{"formula": "Hf₂Zr₂In", "sg": "Cmmm", "xc": "r2SCAN", "compression modulus [GPa]": 102}
{"formula": "ThRh", "sg": "Cmcm", "xc": "r2SCAN", "ρ_calc [g/cc]": 11.97, "E_hull (compound itself excluded from the hull) [meV atom⁻¹]": -131, "cohesive energy [eV per atom]": 6.67, "N(E_F) [per eV per atom]": 0.57}
{"formula": "Rb₃Cu₃P₂", "sg": "R3̄m", "xc": "r²SCAN+rVV10", "total magnetic moment per atom [μB/atom]": 0.00}
{"formula": "cubic ReO₃", "case": "uniaxially strained by -2.25% along [110]", "xc": "PBEsol", "remark": "without LO-TO splitting", "top zone-centre optical mode [cm^-1]": 752}
{"formula": "SrBiI", "sg": "P4/nmm", "xc": "PBEsol", "calculated band gap [eV]": 0.00}
{"formula": "Rh₃Pt", "sg": "Pm3̄m", "xc": "LDA", "calculated band gap [eV]": 0.00}
{"formula": "L21 HfNi₂Al", "xc": "LDA", "compression modulus [GPa]": 189}
{"formula": "GeS₂", "sg": "P4₂/nmc", "case": "two-dimensional (2D) nanosheet, 1L", "xc": "r²SCAN+D3(BJ)", "energy of cleavage [J m-2]": 0.29}